Calculated properties

SrNi4O8 [R-3m] was studied in r2SCAN+U, where its total spin moment equals 0.00 μB per formula unit.

cubic La2FeAlO6 [No. 225] was studied in DFT-LDA (remark: another spin order may be lower), where its total magnetic moment per formula unit equals 1.0 Bohr magnetons.

tetragonal Li7MnAs4 [No. 111] was studied in DFT (PBEsol) (remark: another spin order may be lower), where its net moment equals 2.01 μB/formula unit.

Within hybrid DFT (HSE06), tetragonal Li2SiF6 [No. 136] is found to have a net moment of 0.00 μB/formula unit.

Within r2SCAN+rVV10, rhombohedral LaCrSe3 [No. 148] is found to have a net magnetic moment of 0.00 μB per formula unit.

Within DFT (PBE), trigonal RhNi2 [No. 164] (remark: another spin order may be lower) is found to have a magnetic moment of 1.95 μB per formula unit.

YCo2Ga3 [P6/mmm] was studied in DFT (r2SCAN), where its total spin moment equals 0.00 μB per formula unit.

Within DFT (r2SCAN), Na3TlInGa [Imm2] is found to have a magnetic moment of 0.00 μB per formula unit.

Within r2SCAN+rVV10, monoclinic GeAs [No. 5] is found to have a magnetic moment of 0.00 μB/formula unit.

tetragonal Ba2TiMoO6 [No. 139] was studied in r2SCAN+U, where its net magnetic moment equals 0.00 μB per formula unit.

monoclinic Ba2PbWO6 [No. 14] was studied in DFT (r2SCAN), where its magnetic moment equals 0.00 μB/formula unit.

monoclinic TlNbOBr4 [No. 5] was studied in r2SCAN+rVV10, where its total spin moment per formula unit equals 0.00 μB.